Simulation summary

At the HSE06 level, B-type erbium monosilicate(001) surface (Er-terminated, with O, O, O, Er and 2 O beneath, from the bulk band edges) (remark: 4f levels left out) shows a surface ionization energy of 6.8 eV.
At the r²SCAN level, Pb₂As₃O₆Br(102) surface (P2₁/m, monoclinic) (Pb-terminated, with O beneath, from the bulk band edges) shows a surface ionization energy of 5.7 eV.
At the HSE06 level, Mg₂NiO₃(101) surface (Immm, orthorhombic) (MgO-terminated, with NiO beneath, from the bulk band edges) shows a surface ionization energy of 5.6 eV.
At the r2SCAN+rVV10 level, Pd(SO₄)₂(010) surface (C2/m, monoclinic) (terminated by 2 O, with PdS₂O₄ beneath, from the bulk band edges) shows a surface ionization energy of 8.5 eV.